DFT results

Conduction electrons in AgCd2InS4 (I-42m, tetragonal) was studied in r²SCAN with spin–orbit coupling, where its thermoelectric power at 900 K and a carrier density of 1e+18 cm⁻³ equals -402 μV K⁻¹, its thermoelectric power at 900 K and a carrier density of 1e+19 cm⁻³ equals -215 μV K⁻¹ and its thermoelectric power at 900 K and a carrier density of 1e+20 cm⁻³ equals -79 μV K⁻¹.

Within r²SCAN with spin–orbit coupling, conduction electrons in LiLa4CuO8 (Cmmm, orthorhombic) (remark: The undoped crystal's own electrons and holes change the coefficient by 10 μV/K or more up to 10¹⁸ per cm³ at 900 K, and the second set's often at heavier doping and lower temperature too. Those values hang on the gap, and on giving electrons and holes the same relaxation time. r2SCAN usually makes a gap too narrow. HSE06 gives these bands a gap of 2.64 eV) is found to have a thermoelectric power at 900 K and a carrier density of 1e+18 cm⁻³ of -419 μV K⁻¹, a thermoelectric power at 900 K and a carrier density of 1e+19 cm⁻³ of -554 μV K⁻¹, a thermoelectric power at 900 K and a carrier density of 1e+20 cm⁻³ of -364 μV K⁻¹ and a thermoelectric power at 900 K and a carrier density of 1e+21 cm⁻³ of -165 μV K⁻¹.

Conduction electrons in Cu3AsS4 (I-42m, tetragonal) was studied in HSE06 with spin–orbit coupling, where its thermoelectric power at 900 K and a carrier density of 1e+18 cm⁻³ equals -102 μV K⁻¹, its thermoelectric power at 900 K and a carrier density of 1e+19 cm⁻³ equals -384 μV K⁻¹, its thermoelectric power at 900 K and a carrier density of 1e+20 cm⁻³ equals -233 μV K⁻¹ and its thermoelectric power at 900 K and a carrier density of 1e+21 cm⁻³ equals -94 μV K⁻¹.

Within HSE06 with spin–orbit coupling, electrons in ZnH2C4O4 (C2/c) is found to have a thermoelectric power at 900 K and a carrier density of 1e+18 cm⁻³ of -793 μV K⁻¹, a thermoelectric power at 900 K and a carrier density of 1e+19 cm⁻³ of -595 μV K⁻¹, a thermoelectric power at 900 K and a carrier density of 1e+20 cm⁻³ of -396 μV K⁻¹ and a thermoelectric power at 900 K and a carrier density of 1e+21 cm⁻³ of -197 μV K⁻¹.

Within HSE06 with spin–orbit coupling, electrons in Ba2ZrTiO6 (Fm-3m) is found to have a thermoelectric power at 900 K and a carrier density of 1e+18 cm⁻³ of -751 μV K⁻¹, a thermoelectric power at 900 K and a carrier density of 1e+19 cm⁻³ of -553 μV K⁻¹, a thermoelectric power at 900 K and a carrier density of 1e+20 cm⁻³ of -356 μV K⁻¹ and a thermoelectric power at 900 K and a carrier density of 1e+21 cm⁻³ of -169 μV K⁻¹.

Hole-type charge carriers in InGaN2 (I-42d, tetragonal) was studied in r²SCAN with spin–orbit coupling (remark: The undoped crystal's own electrons and holes change the coefficient by 10 μV/K or more up to 10¹⁹ per cm³ at 900 K, and the second set's often at heavier doping and lower temperature too. Those values hang on the gap, and on giving electrons and holes the same relaxation time. r2SCAN usually makes a gap too narrow. HSE06 gives these bands a gap of 1.50 eV), where its thermoelectric power at 900 K and a carrier density of 1e+18 cm⁻³ equals 227 μV K⁻¹, its thermoelectric power at 900 K and a carrier density of 1e+19 cm⁻³ equals 562 μV K⁻¹, its thermoelectric power at 900 K and a carrier density of 1e+20 cm⁻³ equals 376 μV K⁻¹ and its thermoelectric power at 900 K and a carrier density of 1e+21 cm⁻³ equals 189 μV K⁻¹.

Within r²SCAN with spin–orbit coupling, hole-type charge carriers in BaGa2B2O7 (Cmcm, orthorhombic) is found to have a thermoelectric power at 900 K and a carrier density of 1e+18 cm⁻³ of 833 μV K⁻¹, a thermoelectric power at 900 K and a carrier density of 1e+19 cm⁻³ of 635 μV K⁻¹, a thermoelectric power at 900 K and a carrier density of 1e+20 cm⁻³ of 437 μV K⁻¹ and a thermoelectric power at 900 K and a carrier density of 1e+21 cm⁻³ of 239 μV K⁻¹.

Within r²SCAN with spin–orbit coupling, conduction electrons in TiRuRhGa (F-43m, cubic) (remark: The undoped crystal's own electrons and holes change the coefficient by 10 μV/K or more up to 10²¹ per cm³ at 300 K, up to 10²¹ at 600 K and up to 10²¹ at 900 K, and the second set's often at heavier doping and lower temperature too. Those values hang on the overlap, and on giving electrons and holes the same relaxation time. HSE06 gives these bands a gap of 0.09 eV) is found to have a thermoelectric power at 900 K and a carrier density of 1e+18 cm⁻³ of -9 μV K⁻¹, a thermoelectric power at 900 K and a carrier density of 1e+19 cm⁻³ of -11 μV K⁻¹, a thermoelectric power at 900 K and a carrier density of 1e+20 cm⁻³ of -24 μV K⁻¹ and a thermoelectric power at 900 K and a carrier density of 1e+21 cm⁻³ of -84 μV K⁻¹.

Within HSE06 with spin–orbit coupling, conduction electrons in BaMgF4 (Cmcm, orthorhombic) is found to have a thermoelectric power at 900 K and a carrier density of 1e+18 cm⁻³ of -548 μV K⁻¹, a thermoelectric power at 900 K and a carrier density of 1e+19 cm⁻³ of -352 μV K⁻¹ and a thermoelectric power at 900 K and a carrier density of 1e+20 cm⁻³ of -167 μV K⁻¹.

Within r²SCAN with spin–orbit coupling, hole-type charge carriers in zircon LuVO4 (remark: The holes are so heavy that they may hop rather than move in bands, which the calculation assumes) is found to have a thermoelectric power at 900 K and a carrier density of 1e+18 cm⁻³ of 922 μV K⁻¹, a thermoelectric power at 900 K and a carrier density of 1e+19 cm⁻³ of 724 μV K⁻¹, a thermoelectric power at 900 K and a carrier density of 1e+20 cm⁻³ of 526 μV K⁻¹ and a thermoelectric power at 900 K and a carrier density of 1e+21 cm⁻³ of 328 μV K⁻¹.

Within r²SCAN with spin–orbit coupling, hole-type charge carriers in La2NSeF (C2/m, monoclinic) is found to have a thermoelectric power at 900 K and a carrier density of 1e+18 cm⁻³ of 775 μV K⁻¹, a thermoelectric power at 900 K and a carrier density of 1e+19 cm⁻³ of 576 μV K⁻¹, a thermoelectric power at 900 K and a carrier density of 1e+20 cm⁻³ of 378 μV K⁻¹ and a thermoelectric power at 900 K and a carrier density of 1e+21 cm⁻³ of 180 μV K⁻¹.

Within r²SCAN with spin–orbit coupling, conduction electrons in B8 MgTe is found to have a thermoelectric power at 900 K and a carrier density of 1e+18 cm⁻³ of -540 μV K⁻¹, a thermoelectric power at 900 K and a carrier density of 1e+19 cm⁻³ of -345 μV K⁻¹ and a thermoelectric power at 900 K and a carrier density of 1e+20 cm⁻³ of -161 μV K⁻¹.

Within r²SCAN with spin–orbit coupling, conduction electrons in Mg4SnGe (R-3m, rhombohedral) (remark: The undoped crystal's own electrons and holes change the coefficient by 10 μV/K or more up to 10¹⁹ per cm³ at 300 K, up to 10¹⁹ at 600 K and up to 10²⁰ at 900 K, and the second set's often at heavier doping and lower temperature too. Those values hang on the gap, and on giving electrons and holes the same relaxation time. r2SCAN usually makes a gap too narrow. HSE06 gives these bands a gap of 0.13 eV) is found to have a thermoelectric power at 900 K and a carrier density of 1e+18 cm⁻³ of -74 μV K⁻¹, a thermoelectric power at 900 K and a carrier density of 1e+19 cm⁻³ of -99 μV K⁻¹, a thermoelectric power at 900 K and a carrier density of 1e+20 cm⁻³ of -204 μV K⁻¹ and a thermoelectric power at 900 K and a carrier density of 1e+21 cm⁻³ of -116 μV K⁻¹.

Within HSE06 with spin–orbit coupling, electrons in CuAl(SO4)2 (C2/m) is found to have a thermoelectric power at 900 K and a carrier density of 1e+18 cm⁻³ of -573 μV K⁻¹, a thermoelectric power at 900 K and a carrier density of 1e+19 cm⁻³ of -376 μV K⁻¹ and a thermoelectric power at 900 K and a carrier density of 1e+20 cm⁻³ of -189 μV K⁻¹.

Within r²SCAN with spin–orbit coupling, conduction electrons in InAsO3 (R3m, rhombohedral) is found to have a thermoelectric power at 900 K and a carrier density of 1e+18 cm⁻³ of -547 μV K⁻¹, a thermoelectric power at 900 K and a carrier density of 1e+19 cm⁻³ of -350 μV K⁻¹ and a thermoelectric power at 900 K and a carrier density of 1e+20 cm⁻³ of -166 μV K⁻¹.

Within r²SCAN with spin–orbit coupling, hole-type charge carriers in YS2 (C2/m, monoclinic) is found to have a thermoelectric power at 900 K and a carrier density of 1e+18 cm⁻³ of 773 μV K⁻¹, a thermoelectric power at 900 K and a carrier density of 1e+19 cm⁻³ of 574 μV K⁻¹, a thermoelectric power at 900 K and a carrier density of 1e+20 cm⁻³ of 377 μV K⁻¹ and a thermoelectric power at 900 K and a carrier density of 1e+21 cm⁻³ of 191 μV K⁻¹.

Electrons in NaMgF3 (Pnma) was studied in r²SCAN with spin–orbit coupling, where its thermoelectric power at 900 K and a carrier density of 1e+18 cm⁻³ equals -559 μV K⁻¹, its thermoelectric power at 900 K and a carrier density of 1e+19 cm⁻³ equals -362 μV K⁻¹ and its thermoelectric power at 900 K and a carrier density of 1e+20 cm⁻³ equals -176 μV K⁻¹.

Within r²SCAN with spin–orbit coupling, conduction electrons in Cu2ScInO4 (P-3m1, trigonal) (remark: The undoped crystal's own electrons and holes change the coefficient by 10 μV/K or more up to 10¹⁸ per cm³ at 900 K, and the second set's often at heavier doping and lower temperature too. Those values hang on the gap, and on giving electrons and holes the same relaxation time. r2SCAN usually makes a gap too narrow. HSE06 gives these bands a gap of 2.10 eV) is found to have a thermoelectric power at 900 K and a carrier density of 1e+18 cm⁻³ of -473 μV K⁻¹, a thermoelectric power at 900 K and a carrier density of 1e+19 cm⁻³ of -363 μV K⁻¹ and a thermoelectric power at 900 K and a carrier density of 1e+20 cm⁻³ of -176 μV K⁻¹.

Within HSE06 with spin–orbit coupling, conduction electrons in LiAgV2O4F4 (P2/c, monoclinic) (remark: The electrons are so heavy that they may hop rather than move in bands, which the calculation assumes) is found to have a thermoelectric power at 900 K and a carrier density of 1e+18 cm⁻³ of -864 μV K⁻¹, a thermoelectric power at 900 K and a carrier density of 1e+19 cm⁻³ of -665 μV K⁻¹, a thermoelectric power at 900 K and a carrier density of 1e+20 cm⁻³ of -467 μV K⁻¹ and a thermoelectric power at 900 K and a carrier density of 1e+21 cm⁻³ of -265 μV K⁻¹.

Within r²SCAN with spin–orbit coupling, conduction electrons in PbVO3Cl (Pnma, orthorhombic) is found to have a thermoelectric power at 900 K and a carrier density of 1e+18 cm⁻³ of -768 μV K⁻¹, a thermoelectric power at 900 K and a carrier density of 1e+19 cm⁻³ of -569 μV K⁻¹, a thermoelectric power at 900 K and a carrier density of 1e+20 cm⁻³ of -371 μV K⁻¹ and a thermoelectric power at 900 K and a carrier density of 1e+21 cm⁻³ of -170 μV K⁻¹.

Conduction electrons in GaVO4 (C2/m, monoclinic) was studied in r²SCAN with spin–orbit coupling, where its thermoelectric power at 900 K and a carrier density of 1e+18 cm⁻³ equals -860 μV K⁻¹, its thermoelectric power at 900 K and a carrier density of 1e+19 cm⁻³ equals -662 μV K⁻¹, its thermoelectric power at 900 K and a carrier density of 1e+20 cm⁻³ equals -463 μV K⁻¹ and its thermoelectric power at 900 K and a carrier density of 1e+21 cm⁻³ equals -263 μV K⁻¹.

Conduction electrons in B3 BeS was studied in HSE06 with spin–orbit coupling, where its thermoelectric power at 900 K and a carrier density of 1e+18 cm⁻³ equals -611 μV K⁻¹, its thermoelectric power at 900 K and a carrier density of 1e+20 cm⁻³ equals -223 μV K⁻¹ and its thermoelectric power at 900 K and a carrier density of 1e+21 cm⁻³ equals -76 μV K⁻¹.

Hole-type charge carriers in BaSiTe3 (P-1, triclinic) was studied in HSE06 with spin–orbit coupling, where its thermoelectric power at 900 K and a carrier density of 1e+18 cm⁻³ equals 666 μV K⁻¹, its thermoelectric power at 900 K and a carrier density of 1e+19 cm⁻³ equals 470 μV K⁻¹, its thermoelectric power at 900 K and a carrier density of 1e+20 cm⁻³ equals 277 μV K⁻¹ and its thermoelectric power at 900 K and a carrier density of 1e+21 cm⁻³ equals 102 μV K⁻¹.

Within HSE06 with spin–orbit coupling, hole-type charge carriers in LaYO3 (Ibca, orthorhombic) (remark: The holes are so heavy that they may hop rather than move in bands, which the calculation assumes) is found to have a thermoelectric power at 900 K and a carrier density of 1e+18 cm⁻³ of 845 μV K⁻¹, a thermoelectric power at 900 K and a carrier density of 1e+19 cm⁻³ of 647 μV K⁻¹, a thermoelectric power at 900 K and a carrier density of 1e+20 cm⁻³ of 449 μV K⁻¹ and a thermoelectric power at 900 K and a carrier density of 1e+21 cm⁻³ of 252 μV K⁻¹.

Within HSE06 with spin–orbit coupling, conduction electrons in Ca3GeN3 (R-3, rhombohedral) is found to have a thermoelectric power at 900 K and a carrier density of 1e+18 cm⁻³ of -599 μV K⁻¹, a thermoelectric power at 900 K and a carrier density of 1e+19 cm⁻³ of -407 μV K⁻¹, a thermoelectric power at 900 K and a carrier density of 1e+20 cm⁻³ of -215 μV K⁻¹ and a thermoelectric power at 900 K and a carrier density of 1e+21 cm⁻³ of -61 μV K⁻¹.

Within HSE06 with spin–orbit coupling, hole-type charge carriers in BiTeI (P3m1, trigonal) is found to have a thermoelectric power at 900 K and a carrier density of 1e+18 cm⁻³ of -15 μV K⁻¹, a thermoelectric power at 900 K and a carrier density of 1e+19 cm⁻³ of 290 μV K⁻¹, a thermoelectric power at 900 K and a carrier density of 1e+20 cm⁻³ of 224 μV K⁻¹ and a thermoelectric power at 900 K and a carrier density of 1e+21 cm⁻³ of 103 μV K⁻¹.

Within r²SCAN with spin–orbit coupling, hole-type charge carriers in C5H7O2Tl (Iba2, orthorhombic) (remark: The holes are so heavy that they may hop rather than move in bands, which the calculation assumes) is found to have a thermoelectric power at 900 K and a carrier density of 1e+18 cm⁻³ of 839 μV K⁻¹, a thermoelectric power at 900 K and a carrier density of 1e+19 cm⁻³ of 640 μV K⁻¹, a thermoelectric power at 900 K and a carrier density of 1e+20 cm⁻³ of 442 μV K⁻¹ and a thermoelectric power at 900 K and a carrier density of 1e+21 cm⁻³ of 242 μV K⁻¹.

Hole-type charge carriers in GaNbO4 (Pnc2, orthorhombic) was studied in HSE06 with spin–orbit coupling, where its thermoelectric power at 900 K and a carrier density of 1e+18 cm⁻³ equals 795 μV K⁻¹, its thermoelectric power at 900 K and a carrier density of 1e+19 cm⁻³ equals 597 μV K⁻¹, its thermoelectric power at 900 K and a carrier density of 1e+20 cm⁻³ equals 399 μV K⁻¹ and its thermoelectric power at 900 K and a carrier density of 1e+21 cm⁻³ equals 205 μV K⁻¹.

Conduction electrons in CaHBr (P4/nmm, tetragonal) was studied in r²SCAN with spin–orbit coupling, where its thermoelectric power at 900 K and a carrier density of 1e+18 cm⁻³ equals -673 μV K⁻¹, its thermoelectric power at 900 K and a carrier density of 1e+19 cm⁻³ equals -476 μV K⁻¹, its thermoelectric power at 900 K and a carrier density of 1e+20 cm⁻³ equals -286 μV K⁻¹ and its thermoelectric power at 900 K and a carrier density of 1e+21 cm⁻³ equals -137 μV K⁻¹.

Within r²SCAN with spin–orbit coupling, conduction electrons in Bi4Te3Se3 (Cm, monoclinic) (remark: The undoped crystal's own electrons and holes change the coefficient by 10 μV/K or more up to 10¹⁸ per cm³ at 300 K, up to 10¹⁹ at 600 K and up to 10²⁰ at 900 K, and the second set's often at heavier doping and lower temperature too. Those values hang on the gap, and on giving electrons and holes the same relaxation time. r2SCAN usually makes a gap too narrow. HSE06 gives these bands a gap of 0.21 eV) is found to have a thermoelectric power at 900 K and a carrier density of 1e+18 cm⁻³ of -25 μV K⁻¹, a thermoelectric power at 900 K and a carrier density of 1e+19 cm⁻³ of -61 μV K⁻¹ and a thermoelectric power at 900 K and a carrier density of 1e+20 cm⁻³ of -126 μV K⁻¹.

Within HSE06 with spin–orbit coupling, electrons in Ge2Sb2Se5 (P-3m1) is found to have a thermoelectric power at 900 K and a carrier density of 1e+18 cm⁻³ of -50 μV K⁻¹, a thermoelectric power at 900 K and a carrier density of 1e+19 cm⁻³ of -288 μV K⁻¹ and a thermoelectric power at 900 K and a carrier density of 1e+20 cm⁻³ of -198 μV K⁻¹.

Conduction electrons in Cs2In3 (I4/mmm, tetragonal) was studied in r²SCAN with spin–orbit coupling (remark: The undoped crystal's own electrons and holes change the coefficient by 10 μV/K or more up to 10¹⁹ per cm³ at 300 K, up to 10¹⁹ at 600 K and up to 10²⁰ at 900 K, and the second set's often at heavier doping and lower temperature too. Those values hang on the overlap, and on giving electrons and holes the same relaxation time. r2SCAN can close a real gap. HSE06 gives these bands a gap of 0.16 eV), where its thermoelectric power at 900 K and a carrier density of 1e+18 cm⁻³ equals -75 μV K⁻¹, its thermoelectric power at 900 K and a carrier density of 1e+19 cm⁻³ equals -79 μV K⁻¹, its thermoelectric power at 900 K and a carrier density of 1e+20 cm⁻³ equals -94 μV K⁻¹ and its thermoelectric power at 900 K and a carrier density of 1e+21 cm⁻³ equals -57 μV K⁻¹.